Calculated properties

According to r²SCAN+D3(BJ), Sc2Br4ICl (Cm) has a unit-cell volume of 500.4 Å³ and a number of atoms in the cell of 16.
According to r²SCAN, TiTa2Co2CuInSn2 (Imm2, no. 44) has a volume of the unit cell of 315.2 Å³, a number of formula units Z of 2 and a volume per atom of 17.51 Å³.
According to PBE+D3(BJ), rock-salt RbI (Fm-3m) has a cell volume V of 398.5 Å³ and a number of formula units Z of 4.
According to LDA, 3R-cuprous chromite has a unit-cell volume (hexagonal axes) of 118.2 Å³, a number of atoms in the cell of 12 and a volume per atom of 9.850 Å³.